When Sb substituting for Te (SbTe) in Al$_2$Te$_5$ [C2/m] (Wyck. 2a, frac. coords. 0 0 0) is calculated with DD-RSH-CAM, the charge-state transition level (0/+) referenced to the VBM is 0.62 eV, the charge-state transition level (0/+) under the CBM is 0.85 eV, the charge-state transition level (-/0) referenced to the VBM is 0.80 eV and the charge-state transition level (-/0) under the CBM is 0.67 eV.
We ran PBEsol on MoV$_6$ [R$\bar{3}$] and found that its density of electronic states g(E) within roughly 0.2 eV on either side of the Fermi level is 1.431 states/eV per atom, its Voigt–Reuss–Hill shear modulus is 51.95 GPa, its VRH Young's modulus is 144.0 GPa, its elastic constant C$_{11}$ is 270.2 GPa, its elastic constant C$_{12}$ is 172.2 GPa and its elastic constant C$_{13}$ is 181.3 GPa.
We ran r2SCAN+U on Ru$_2$Fe$_2$Sr$_8$O$_{13}$ [C2/m] (at 300 kelvin) and found that its size of cubic forces relative to harmonic forces in per cent for classical thermal motion is 17, its four-phonon share of heat-carrying phonon scattering in per cent is 5 and its coherence contribution to lattice thermal conductivity in percent is 13.
When Li substituting for Hg (LiHg) in silver mercuric iodide [P$\bar{4}$2m] (Δμ from equilibrium with the host's decomposition products) is calculated with r2SCAN+rVV10 with HSE06 band edges (remark: further charges may be stable), the defect formation energy at the valence band maximum (q = 0) is 1.33 eV and the defect formation energy at the valence band maximum (q = -1) is 1.38 eV.
When K$_2$NiZr$_2$F$_{12}$·6H$_2$O [P2$_1$/c] is calculated with r2SCAN+U, the absolute value of eQV_zz/h at the nickel nucleus is 6.54 MHz, the highest Ni NQR frequency is 3.62 MHz, the zirconium electric field gradient (V$_{zz}$) is 5.97 ×10²¹ V/m², the quadrupole asymmetry parameter for zirconium is 0.84, the absolute value of eQV_zz/h at the zirconium nucleus is 25.4 MHz and the highest Zr NQR frequency is 6.89 MHz.
When Ti$_3$MgLa$_2$Sr$_2$O$_{12}$ [P1] is calculated with r2SCAN, the convex hull distance ΔE$_{hull}$ is 16 meV atom⁻¹, the cohesive energy per atom is 6.56 eV per atom and the ρ$_{calc}$ is 5.59 g/cm^3.
When Tl2HgPtBr6 [Fm-3m] is calculated with HSE06, the calculated band gap is 0.0 eV.
When VNbSe$_5$ [C2] is calculated with rev-vdW-DF2, the V/N is 22 Å^3/atom.
When SnLiAs [R$\bar{3}$m] is calculated with PET-OMAD-S (machine-learned potential), the frequency of the lowest Γ-point optical mode (negative values denote imaginary frequencies) is 62.70 1/cm.
When TcUC$_2$ [Pnma] is calculated with r2SCAN, the centroid of the occupied C 2p PDOS (E$_F$ = 0) is -3.87 eV.
When ZrHfNb2N4 [P3m1] is calculated with TPSS, the density of electronic states g(E) within roughly 0.2 eV on either side of the Fermi level is 0.292 states/eV per atom.
When the complex formed by a Mo vacancy defect and Se substituting for S (VMo–SeS) in molybdenite (moly disulfide) [P6$_3$/mmc] is calculated with HSE06 (remark: Se_S–v_Mo(-3) may not be converged), the charge-state transition level (3-/2-) referenced to the VBM is 1.42 eV and the charge-state transition level (3-/2-) under the CBM is 0.01 eV.